With r²SCAN, we obtain for calcium nickel nitride (Ca6NiN5) (space group No. 193) a magnetic moment per formula unit of 0.00 μB. Calculations on LuYN2 (space group R-3m) with r²SCAN yield a magnetic moment per formula unit of 0.00 μB. With r²SCAN, we obtain for Ti3O5 (space group Cmcm) a magnetic moment per formula unit of 2.0 μB. With r²SCAN, we obtain for Sn2OF2 (space group C2/m) a magnetic moment per formula unit of 0.00 μB.